Simulation summary

FePd2Cd (P4/mmm, tetragonal) by r²SCAN -> unit cell volume 62.08 Å³, number of atoms in the cell 4
Zr2CP (P4/mmm, tetragonal) by PBEsol -> unit cell volume (Z = 1) 61.80 Å³
ThHfBr8 (I-4m2) by r2SCAN+rVV10 -> unit cell volume 590.4 Å³, number of atoms in the cell 20
MgScCu3Ag (R3m, rhombohedral) by r2SCAN-L -> unit cell volume (hexagonal axes, 18 atoms) 282.8 Å³, volume per atom 15.71 Å³
Cu2FeO4 (Imma) by r2SCAN+U -> unit cell volume (28 atoms) 286.4 Å³
SnZnSeTe (Pm, monoclinic) by PBEsol -> unit cell volume 112.0 Å³, number of formula units Z 1, volume per atom 28.00 Å³
NaAgIn2Se4 (C2, monoclinic) by PBEsol -> unit cell volume 459.9 Å³, number of atoms in the cell 16
praseodymium oxysulphide (Pr2O2S) (P63/mmc, hexagonal) by r2SCAN+rVV10 -> unit cell volume (10 atoms) 191.8 Å³